Computed values

MgIn4Ga (space group C2/m) | r²SCAN | average net Bader charge per Mg atom: 1.44 e | average net Bader charge per In atom: -0.27 e | average net Bader charge per Ga atom: -0.35 e
Y5Co2Au (space group No. 140) | r²SCAN | average net Bader charge per Y atom: 1.36 e | average net Bader charge per Co atom: -1.98 e | average net Bader charge per Au atom: -2.85 e
Fr2PoSe2 (space group No. 36) | r²SCAN+rVV10 | average net Bader charge per Fr atom: 0.78 e | average net Bader charge per Po atom: 0.32 e | average net Bader charge per Se atom: -0.94 e
Sm2Zn6Ge3 (space group No. 189) | r²SCAN | average net Bader charge per Sm atom: 1.49 e | average net Bader charge per Zn atom: 0.02 e | average net Bader charge per Ge atom: -1.05 e